With r2SCAN, we obtain for Rh₂TaSbO₈ (space group Imm2, #44) a unit-cell volume of 265.4 Å³ and a number of formula units Z of 2.